Calculated properties

At the r²SCAN level, KLuZnS3 [#63] shows an electrons per atom (filled shells, K 3p) of 6.0, a band centre from the valence band top (filled shells, K 3p) of -13.07 eV, an electrons per atom (filled shells, Lu 5d) of 1.9, an electrons per atom (filled shells, Lu 4f) of 14, a band centre from the valence band top (filled shells, Lu 4f) of -3.75 eV and an electrons per atom (filled shells, Zn 3d) of 10.